{"formula": "Pd₂Al", "sg": "Pnma", "case": "Li_Al center, substituted fraction x = 1/8", "xc": "r2SCAN", "remark": "doubtful: it includes the strain energy of another functional's geometry", "substitution energy [eV]": 1.25}
{"formula": "C₁₈H₆F₆N₂O₄", "sg": "P2₁/c", "case": "V_H center, defect on 4e at 0.23, 0.73, 0.07, at the chemical potentials of the phases the host would decompose to", "xc": "r²SCAN+rVV10 with HSE06 band edges", "remark": "further charges may be stable", "formation energy with Fermi level at valence band top (charge 0) [eV]": 1.67, "formation energy with Fermi level at valence band top (charge -1) [eV]": 4.99}
{"formula": "ordered Mg₀.₇₅Zn₀.₂₅O", "sg": "Pm-3m", "xc": "r²SCAN for the defects, against the other code's G0W0 band edges", "p-type doping limit above G0W0's valence-band top [eV]": 0.32, "n-type doping limit below G0W0's conduction-band bottom [eV]": 1.15}
{"formula": "moncheite (PtTe₂)", "case": "(0001) biaxial strain, ε = -1.6%", "xc": "r2SCAN", "lattice constant a [Å]": 3.981, "density [g/cm³]": 9.495, "mean distance to the nearest neighbour [Å]": 2.690, "shortest distance from Pt to its first shell of neighbours [Å]": 2.690, "longest distance from Pt to its first shell of neighbours [Å]": 2.690, "expt.": "unstrained PtTe2 (hexagonal, P-3m1): a = 4, c = 5.19 Å; unstrained PtTe2 (moncheite, P-3m1): density = 10.16 g/cm³"}